{"formula": "tetragonal LaGdOs₂P₂O₂", "sg": "P4mm", "xc": "DFT (r2SCAN)", "electronic DOS at the Fermi energy [per eV per atom]": 0.19}
{"formula": "Sc3Ni2Si4", "sg": "C2/m", "xc": "DFT (r2SCAN)", "electronic DOS at the Fermi energy [per eV per atom]": 0.39}